First-principles data

Zr5Si2Sb2 (Cmce) by r2SCAN => reflectance at 450 nm 41 %, reflectance at 550 nm 44 %, reflectance at 633 nm 44 %, reflectance at 650 nm 45 %
Sr$_{3}$Au$_{2}$O$_{4}$ (C2/m) by r2SCAN => formation energy per atom -2.03 eV/atom
melt-quenched amorphous La$_{2}$O$_{3}$-TiO$_{2}$-HfO$_{2}$-ZrO$_{2}$ (molar ratio 47.1:35.3:8.8:8.8) by r2SCAN (remark: a learned potential made the glass) => low-frequency dielectric constant 25.5
NaInS$_{2}$ (P3m1) by HSE06 => conduction-band effective mass 0.22 m_0
AgCo2InTe6 (P1) by r²SCAN+rVV10 => volumetric mass density 6.89 g/cm³, decomposition energy (negative if stable) 69 meV/atom, cohesive energy (E$_{coh}$) 3.26 eV/atom, density of states at the Fermi energy 0.18 per eV per atom
NiPt$_{6}$Ge (Fmmm) by r2SCAN => spontaneous magnetization 0.15 T, spin polarization P at the Fermi energy -22 %
FeCoPd4Cu10 (C2/m), on the lattice of FeCoPd4Ni10 by r2SCAN => magnetic moment 0.31 μB per atom
Cs$_{2}$TiSe$_{3}$ (Cmcm), (010) in-plane biaxial strain of +2%, no out-of-plane cell relaxation by PET-MAD-S 1.6 (machine-learned potential) => lowest q = 0 optical phonon frequency ν$_{opt}$ (minus sign if imaginary) 30.97 cm^-1